Calculated properties

Task: estimate the r2SCAN+rVV10 result for P11H3 (Cm).
Answer: electron m* (∥ b) 0.34 m₀, m_e* (3° from [100]) 0.98 m₀ and electron effective mass at 3° from c* 2.6 m₀

Task: estimate the r2SCAN result for Hg2K2F7 (Cmmm, No. 65).
Answer: ΔE_f -2.0 eV atom⁻¹

Task: estimate the r2SCAN result for TiCu4Te4 (I-42m, No. 121).
Answer: specific heat at constant volume at 298 K 0.264 kJ/(kg K)

Q: What does r2SCAN give for Li14P2O3N6 (P-3, No. 147) (T = 600 K)?
A: The phononic part of the thermal conductivity for heat flow along the crystallographic a axis is 4.1 W/(m·K), the phonon thermal conductivity along b is 4.1 W/(m·K) and the κ_L along c is 3.6 W/(m·K).